When Pd4Se(110) (P-421c)/SnO2(101) (P42/mnm), coincidence cell 2 is calculated with r2SCAN+rVV10 (remark: this method failed a lab check: work of separation), the work of separation is 1.77 J/m².
When Mo(110) on MgAl2O4(001) (spinel structure) is calculated with r2SCAN+rVV10 (remark: this method failed a lab check: a work of adhesion's change between two substrates), the work of separation is 1.03 J/m², the work of adhesion (at most twice the metal's surface energy) is 1.03 J/m² and the contact angle is 134 degrees.
We ran r2SCAN+rVV10 on Tl(0001) on SiC(10−10) (4H structure) (remark: this method failed its lab check) and found that its work of separation is 1.55 J/m², its work of adhesion (at most twice the metal's surface energy) is 0.94 J/m² and its contact angle is 0 degrees.
When Pd2Ge(10-10) (P-62m)/CaF2(111) (Fm-3m) is calculated with r2SCAN+rVV10 (remark: this method failed a lab check: work of separation), the work of separation is 0.45 J/m².
We ran r2SCAN+rVV10 on HfW2(100) (Fd-3m)/AlGa3N4(010) (Cm) [wurtzite (11-20)] (remark: this method failed a lab check: work of separation) and found that its work of separation is 3.63 J/m².
We ran r2SCAN+rVV10 on NbB2(0001) (P6/mmm)/BaTiO3(010) (Amm2) (remark: this method failed a lab check: work of separation) and found that its work of separation is 2.04 J/m².
When Rh(111) (Fm-3m)/ZnSe(111)A (F-43m) is calculated with r2SCAN+rVV10 (remark: this method failed a lab check: work of separation), the work of separation is 1.77 J/m².
We ran r2SCAN+rVV10 on Mo5Si3(101) (I4/mcm)/Nb2Se(100) (C2/m) and found that its work of separation is 2.72 J/m², its shortest distance across is 2.45 Å and its contact potential is 0.633 eV.
We ran r2SCAN+rVV10 on SnO2(100) (P42/mnm)/SmSI(0001) (R-3m) and found that its work of separation is 0.197 J/m², its shortest distance across is 3.09 Å and its interface dipole is 0.289 eV.
When Pnma TiB(210) on Pm-3m MgAg(110) is calculated with r2SCAN+rVV10, the work of separation is 2.32 J/m², the shortest distance across is 2.26 Å and the contact potential is 0.10 eV.
When K3Sb(10-10) (P63/mmc)/RbTmO2(0001) (R-3m), coincidence cell 2 is calculated with r2SCAN+rVV10, the work of separation is 0.606 J/m², the shortest distance across is 2.57 Å and the interface dipole is 1.54 eV.
When TmAu(110) (Pm-3m)/Mo2C(010) (Pbcn) is calculated with r2SCAN+rVV10, the work of separation is 3.26 J/m², the shortest distance across is 2.26 Å and the contact potential is -0.62 eV.
When P42/mnm GeO2(100) on C2/m Sc2Si2O7(010), fit 2 is calculated with r2SCAN+rVV10, the work of separation is 0.452 J/m², the shortest distance across is 2.30 Å and the interface dipole is -0.121 eV.
When Au(110) (Fm-3m)/KPrTe2(10-14) (R-3m) is calculated with r2SCAN+rVV10 (remark: this method failed a lab check: work of separation), the work of separation is 1.06 J/m².
When Pbca ZnSb(100) on Fm-3m MgS(100) is calculated with r2SCAN+rVV10, the work of separation is 0.23 J/m², the shortest distance across is 3.17 Å and the interface dipole is 0.01 eV.
We ran r2SCAN+rVV10 on MgBe2N2(10-11) (P-3m1)/MgF2(101) (P42/mnm) and found that its work of separation is 0.79 J/m², its shortest distance across is 1.67 Å and its interface dipole is -0.09 eV.
We ran r2SCAN+rVV10 on InOF(100) (Fddd)/AgGaS2(110) (I-42d) and found that its work of separation is 1.53 J/m², its shortest distance across is 1.94 Å and its interface dipole is 0.494 eV.
We ran r2SCAN+rVV10 on Ta3B2(110) (P4/mbm)/TmTl(110) (Pm-3m) and found that its work of separation is 3.21 J/m², its shortest distance across is 2.99 Å and its contact potential is 1.01 eV.
When the Pt(111)/SrF2(111) interface is calculated with r2SCAN+rVV10 (remark: this method failed a lab check: a work of adhesion's change between two substrates), the work of separation is 0.53 J/m², the work of adhesion (at most twice the metal's surface energy) is 0.53 J/m² and the contact angle is 138 degrees.
We ran r2SCAN+rVV10 on Nd2O2Te(103) (I4/mmm)/PbF2(110) (Fm-3m) and found that its work of separation is 0.86 J/m², its shortest distance across is 2.27 Å and its interface dipole is 0.78 eV.
We ran r2SCAN+rVV10 on Li3NbO4(100) (I-43m)/BaCu2O2(001) (I41/amd) and found that its work of separation is 1.02 J/m², its shortest distance across is 1.91 Å and its interface dipole is 0.869 eV.
We ran r2SCAN+rVV10 on I-42d CdSnAs2(110) on I-42d AgAlTe2(110) and found that its work of separation is 1.10 J/m², its shortest distance across is 2.42 Å and its interface dipole is -0.06 eV.
When SrF2(111) (Fm-3m)/BaHfN2(001) (P4/nmm) is calculated with r2SCAN+rVV10, the work of separation is 0.373 J/m², the shortest distance across is 2.73 Å and the interface dipole is 0.360 eV.
When Ti5Al2C3(0001) (R-3m)/Cu(111) (Fm-3m) is calculated with r2SCAN+rVV10, the work of separation is 4.18 J/m², the shortest distance across is 2.45 Å and the contact potential is -0.0884 eV.